DFT results

lithium uranium oxide (Li₇UO₆) in R3, #146, at 300 K by r2SCAN+U -> frequency below which heat is carried in 100 nm grains (50%) 67 cm-1, frequency below which heat is carried in 100 nm grains (90%) 120 cm-1
Sr-Bi compound Sr₃Bi₂ in R3̄, #148, at 600 K by r2SCAN+rVV10 -> frequency below which heat is carried in 100 nm grains (50%) 30 cm-1, frequency below which heat is carried in 100 nm grains (90%) 74 cm-1